At the SevenNet-l3i5 (machine-learned potential) level, Mg2HgCd3S3Te3 (space group P31m) shows a unit cell volume of 363.7 Å³ and a number of formula units Z of 1.
According to PET-OMAD-S (machine-learned potential), AlIn5N6 (space group R3) has a unit cell volume (hexagonal axes) of 523.6 Å³, a number of atoms in the cell of 36 and a volume per atom of 14.54 Å³.
At the MACE-MPA-0 (machine-learned potential) level, Ta12FeOsRu2 (space group Cm) shows a unit cell volume of 539.2 Å³ and a number of formula units Z of 2.
At the r2SCAN+D4 level, Ac3BiTe6 (space group R-3c) shows a unit cell volume (hexagonal axes) of 2176 Å³ and a number of atoms in the cell of 60.
At the OFR2 level, TaRhAgCu (space group F-43m) shows a unit cell volume (16 atoms) of 238.4 Å³ and a volume per atom of 14.90 Å³.
At the r2SCAN+U level, BeMnO2 (space group Pna2_1) shows a unit cell volume of 152.8 Å³, a number of formula units Z of 4 and a volume per atom of 9.550 Å³.
According to HSE, PbCdSn2Se4 (space group P2/m) has a unit cell volume (8 atoms) of 213.5 Å³.
According to GGA-PBEsol, Ta4Pd5Au (space group Cmmm) has a unit cell volume of 315.6 Å³ and a number of formula units Z of 2.
At the r²SCAN level, Na3OsO5 (space group P3_121) shows a unit cell volume (27 atoms) of 351.8 Å³.
At the PET-OMat-S (machine-learned potential) level, Ti3PtB4 (space group Pmmm) shows a unit cell volume of 82.70 Å³ and a number of formula units Z of 1.
At the rigid-ion Morse (force field) level, Mg2TiO4 (space group P-1) shows a unit cell volume (7 atoms) of 83.21 Å³.
According to SevenNet-0 (machine-learned potential), Ag2CdO4 (space group I4_1/a) has a unit cell volume of 360.2 Å³ and a number of atoms in the cell of 28.
At the PBE+D4 level, CaCdI4 (space group P2/m) shows a unit cell volume (Z = 1) of 223.9 Å³.
At the rev-vdW-DF2 level, half-Heusler DyNiSb shows a unit cell volume of 250.4 Å³, a number of atoms in the cell of 12 and a volume per atom of 20.87 Å³.
At the BEEF-vdW level, CaBr2F8 (space group P4/mcc) shows a unit cell volume (Z = 2) of 409.9 Å³ and a volume per atom of 18.63 Å³.
According to r2SCAN+D4, Se2Br (space group Cm) has a unit cell volume (24 atoms) of 817.7 Å³.
At the r2SCAN+U level, SrLaMnFeO6 (space group Cm) shows a unit cell volume (20 atoms) of 231.8 Å³.
At the r²SCAN level, CoCu3In6 (space group P3m1) shows a unit cell volume of 185.5 Å³, a number of atoms in the cell of 10 and a volume per atom of 18.55 Å³.
At the SevenNet-0 (machine-learned potential) level, CuFeSe2 (space group P-42m) shows a unit cell volume (Z = 2) of 166.4 Å³.
At the PET-OMAD-S (machine-learned potential) level, Ti3Ge2Si (space group P6_3/mmc) shows a unit cell volume (12 atoms) of 200.7 Å³ and a volume per atom of 16.72 Å³.
At the PET-OMat-S (machine-learned potential) level, TaAl2 (space group P6_222) shows a unit cell volume of 151.3 Å³, a number of atoms in the cell of 9 and a volume per atom of 16.81 Å³.
At the r²SCAN level, Ba3Hf2O7 (space group I4/mmm) shows a unit cell volume of 379.9 Å³ and a number of atoms in the cell of 24.
According to r²SCAN, CaPd2Al (space group P6_3/mmc) has a unit cell volume of 155.7 Å³ and a number of atoms in the cell of 8.
According to r²SCAN, Cs3GaO3 (space group P2_1/c) has a unit cell volume (Z = 4) of 653.5 Å³ and a volume per atom of 23.34 Å³.
According to r²SCAN, Ti (space group P6/mmm) has a unit cell volume of 51.10 Å³, a number of atoms in the cell of 3 and a volume per atom of 17.03 Å³.
At the r²SCAN level, RbK3(SeO4)2 (space group P-3m1) shows a unit cell volume of 261.2 Å³ and a number of atoms in the cell of 14.
According to r²SCAN, TaW2Nb (space group Immm) has a unit cell volume of 134.1 Å³, a number of formula units Z of 2 and a volume per atom of 16.76 Å³.
According to r2SCAN+rVV10, Cs2Nd2PaSe6 (space group C2/m) has a unit cell volume of 803.7 Å³, a number of formula units Z of 2 and a volume per atom of 36.53 Å³.
According to GGA-PBEsol, CuHV2O6 (space group R3) has a unit cell volume (hexagonal axes) of 271.5 Å³ and a number of atoms in the cell of 30.
At the HSEsol level, α-USi2 shows a unit cell volume (12 atoms) of 220.6 Å³.
According to HSE, AgAuO2 (space group P2_1/c) has a unit cell volume of 118.2 Å³ and a number of atoms in the cell of 8.
According to r²SCAN, ZrNi2Al5 (space group I4/mmm) has a unit cell volume (Z = 2) of 231.4 Å³.